Computed values

When HfTa<sub>6</sub>TeO<sub>20</sub> (No. 115) is calculated with a calculation of effective masses (r2SCAN on HSE06's structure, without spin-orbit coupling) (remark: or more), the electron effective mass in the heaviest direction is 50 mₑ and the hole effective mass in the heaviest direction is 50 mₑ.